Compound & Symmetry & Method & Remark & Magnetic moment [μB/formula unit] \\
\hline
monoclinic PtSi2P2 & Cc & r²SCAN+rVV10 & - & 0.00 \\
C15 LuFe2 & - & vdW-DF-cx & - & 2.84 \\
RhCo4 & I4/m & r²SCAN & - & 8.38 \\
rhombohedral Cd5SeS4 & R3m & r²SCAN & - & 0.00 \\
AgMnO2 & C2/m & LDA & not the ground state & 3.96 \\
orthorhombic Li2Nd2Si3 & Cmcm & PBE & 4f moments left out & 0.00 \\
tetragonal La2MnAlO6 & P4/mmm & PBEsol & other calculations of this phase find no net moment & 2.76 \\
rocksalt BaO & Fm-3m & HSEsol & - & 0.00 \\
orthorhombic Co2Al & Cmmm & r²SCAN & - & 2.77 \\
NaUO2(BO3) & P63/mmc & r²SCAN & - & 0.00 \\
MnAu14Ga & Amm2 & r²SCAN & - & 0.00 \\
TaVPt6 & Cmmm & MS-PBEl & another spin order may be lower & 1.15 \\
tetragonal NiO & P4/nmm & r²SCAN & another spin order may be lower & 0.86 \\
trigonal GaGe2SbTe6 & P-31c & r²SCAN+rVV10 & - & 0.00 \\
monoclinic Nd(OH)2F & P21/m & r²SCAN+rVV10 & 4f moments left out & 0.00 \\
tetragonal Ni2Pd3Be3 & P4/mmm & r²SCAN & - & 0.00 \\
Co2Pd2Mn & R3m & revTPSS & another spin order may be lower & 7.74 \\
CsCl-type YbCd & - & BEEF-vdW & - & 0.00 \\
orthorhombic ZrSnSiO6 & Pmna & r²SCAN+rVV10 & - & 0.00 \\
Li6SbOF & F-43m & r²SCAN+rVV10 & - & 0.00 \\
hexagonal GaO & P-6m2 & rev-vdW-DF2 & - & 0.00 \\
hexagonal ErNiIn & P-62m & r²SCAN & 4f moments left out & 0.00 \\
orthorhombic CaCoIr2Si2 & Cmmm & r²SCAN & - & 0.00 \\
cubic Ca2VO4 & Fd-3m & r²SCAN+D3(BJ)-ATM & other calculations of this phase find no net moment & 1.00 \\